At the HSE06 + spin-orbit coupling level, mobile electrons in beta-Li2BeSiO4 shows a thermopower at 600 K for a doping level of 1e+18 cm⁻³ of -509 μV/K, a thermopower at 600 K for a doping level of 1e+19 cm⁻³ of -313 μV/K and a thermopower at 600 K for a doping level of 1e+20 cm⁻³ of -136 μV/K.
According to r2SCAN + spin-orbit coupling, electrons in Ca4P6N12S (I-43m) has a thermopower at 600 K for a doping level of 1e+18 cm⁻³ of -513 μV/K, a thermopower at 600 K for a doping level of 1e+19 cm⁻³ of -318 μV/K, a thermopower at 600 K for a doping level of 1e+20 cm⁻³ of -148 μV/K and a thermopower at 600 K for a doping level of 1e+21 cm⁻³ of -88 μV/K.
At the HSE06 + spin-orbit coupling level, mobile electrons in Ba3ZrSn2O9 (P-3m1) shows a thermopower at 600 K for a doping level of 1e+18 cm⁻³ of -448 μV/K, a thermopower at 600 K for a doping level of 1e+19 cm⁻³ of -254 μV/K and a thermopower at 600 K for a doping level of 1e+20 cm⁻³ of -94 μV/K.
According to r2SCAN + spin-orbit coupling, holes in CaMgGe (Pnma) (remark: The undoped crystal's own electrons and holes change the coefficient by 10 μV/K or more up to 10¹⁸ per cm³ at 300 K, up to 10¹⁹ at 600 K and up to 10²⁰ at 900 K, and the second set's often at heavier doping and lower temperature too. Those values, of which some even have their sign reversed, hang on the gap, and on giving electrons and holes the same relaxation time. r2SCAN usually makes a gap too narrow. HSE06 gives these bands a gap of 0.27 eV) has a thermopower at 600 K for a doping level of 1e+18 cm⁻³ of 3 μV/K, a thermopower at 600 K for a doping level of 1e+19 cm⁻³ of 117 μV/K, a thermopower at 600 K for a doping level of 1e+20 cm⁻³ of 147 μV/K and a thermopower at 600 K for a doping level of 1e+21 cm⁻³ of 67 μV/K.
According to HSE06 + spin-orbit coupling, mobile electrons in HfAuIn (F-43m) has a thermopower at 600 K for a doping level of 1e+18 cm⁻³ of -415 μV/K, a thermopower at 600 K for a doping level of 1e+19 cm⁻³ of -377 μV/K, a thermopower at 600 K for a doping level of 1e+20 cm⁻³ of -193 μV/K and a thermopower at 600 K for a doping level of 1e+21 cm⁻³ of -63 μV/K.
According to r2SCAN + spin-orbit coupling, holes in CsH2AsO4 (Fdd2) (remark: The holes are so heavy that they may hop rather than move in bands, which the calculation assumes) has a thermopower at 600 K for a doping level of 1e+18 cm⁻³ of 824 μV/K, a thermopower at 600 K for a doping level of 1e+19 cm⁻³ of 626 μV/K, a thermopower at 600 K for a doping level of 1e+20 cm⁻³ of 427 μV/K and a thermopower at 600 K for a doping level of 1e+21 cm⁻³ of 229 μV/K.
According to HSE06 + spin-orbit coupling, electrons in Li4TaNb3O12 (R3) has a thermopower at 600 K for a doping level of 1e+18 cm⁻³ of -794 μV/K, a thermopower at 600 K for a doping level of 1e+19 cm⁻³ of -596 μV/K, a thermopower at 600 K for a doping level of 1e+20 cm⁻³ of -398 μV/K and a thermopower at 600 K for a doping level of 1e+21 cm⁻³ of -204 μV/K.
According to HSE06 + spin-orbit coupling, holes in SrCuScSe3 (P21/m) has a thermopower at 600 K for a doping level of 1e+18 cm⁻³ of 619 μV/K, a thermopower at 600 K for a doping level of 1e+19 cm⁻³ of 421 μV/K, a thermopower at 600 K for a doping level of 1e+20 cm⁻³ of 228 μV/K and a thermopower at 600 K for a doping level of 1e+21 cm⁻³ of 61 μV/K.